[G₀W₀@r2SCAN, with spin-orbit coupling where it matters, at 300 K] K8Bi3Ta5O24 in R3m, start: r²SCAN, carriers: electrons: density-of-states mass of the electrons by G0W0 = 0.46 mₑ